Computed values

Compound, Space group, Case, Theory, Remark, Result
NiNSe, No. 14, -, r2SCAN+rVV10, -, absorption of a small sphere in water (400 to 700 nm) 25 μm²/μm³; absorption of a small sphere in water (700 to 1350 nm) 5.1 μm²/μm³
Na₃CoO₄, No. 42, -, r2SCAN+U shifted to the HSE06 gap, -, refractive index at long wavelengths 2.09; electronic permittivity 4.35; refractive index at 589 nm 2.38; birefringence at long wavelengths 0.377; birefringence at 589 nm 0.509; onset of direct absorption at 1 per μm 2.41 eV
CsRaVSe₄, No. 11, -, r2SCAN+rVV10, -, volume 33.5 Å³ per atom
Ag4SF, P-1, -, r2SCAN meta-GGA, -, nearest neighbours (Ag–F) 2.30 Å; nearest neighbours (Ag–S) 2.48 Å
SrTe3O8, P42/m, holes, HSE06+SOC, -, highest power factor over relaxation time (300 K) 19 ×10¹⁰ W/(m K² s); highest power factor over relaxation time (600 K) 33 ×10¹⁰ W/(m K² s); highest power factor over relaxation time (900 K) 43 ×10¹⁰ W/(m K² s)
CrMn₂Si(110) surface, No. 123, 3.9 Å film, DFT (PBEsol), doubtful, mean distance to the nearest neighbour 2.351 Å; distance between the film's outermost nuclei 2.636 Å; shortest distance between two atoms 2.326 Å
Ag₃RuF₇, No. 8, -, r2SCAN meta-GGA, -, elastic constant (C11) 71.6 GPa; elastic constant (C12) 42.8 GPa; elastic constant (C13) 40.7 GPa; elastic constant (C22) 57.2 GPa; elastic constant (C23) 39.4 GPa; elastic constant (C33) 90.6 GPa
InGa₂As₃, No. 25, -, DFT (PBEsol), -, lowest optical phonon at the zone centre (negative if imaginary) 45.30 cm⁻¹; mean lattice thermal conductivity at 300 K 15.58 W/(m K); mean lattice thermal conductivity at 300 K with a single isotope of each element 15.66 W/(m K)
BaSrTl₄S₄, No. 10, -, rVV10, -, mean electron effective mass 0.33 electron masses
K₃SnF₇, No. 8, -, r2SCAN meta-GGA, -, electron mass (at 5° from the normal to the ab plane) 0.72 m_e; electron mass (along b) 0.73 m_e; electron mass (at 5° from a) 0.74 m_e
SrMg₃SnN₄, No. 8, -, r2SCAN meta-GGA, -, elastic constant (C44) 52.8 GPa; elastic constant (C55) 78.3 GPa; elastic constant (C66) 48.6 GPa; elastic constant (C15) 16.8 GPa; elastic constant (C25) -2.6 GPa; elastic constant (C35) 2.4 GPa
6H-Ba₃SmRu₂O₉, -, -, r2SCAN shifted to the HSE06 gap, 4f levels left out, calculated onset above band gap 0.26 eV; onset of direct absorption at 10 per μm 1.95 eV; direct absorption at 589 nm 9.4 per μm; efficiency of an ideal solar cell 0.5 μm thick by direct absorption 22.3 %
MnFe3PtNi, Pmm2, at 5 GPa, DFT (PBEsol), doubtful, longest distance from Pt to its first shell of neighbours 2.591 Å; change in volume -2.335 %
4H-barium ruthenate, No. 194, -, r2SCAN meta-GGA, -, mean Bader charge (Ba) 1.62 e; mean Bader charge (Ru) 1.75 e; mean Bader charge (O) -1.13 e
LaScAl₆, No. 187, -, r2SCAN meta-GGA, -, reflectance (450 nm) 61 %; reflectance (550 nm) 64 %; reflectance (633 nm) 62 %; reflectance (650 nm) 61 %
Ba2AgCuS2F2, P-4m2, -, r2SCAN meta-GGA, -, electron mass (in the ab plane) 0.39 m_e; electron mass (along c) 0.54 m_e